First-principles data

[DFT-r2SCAN] Ti-Pd-Au compound Ti2PdAu6 [C2/m]: mean Bader effective charge Q_B of Ti = 1.52 e, mean Bader effective charge Q_B of Pd = -0.31 e, mean Bader effective charge Q_B of Au = -0.45 e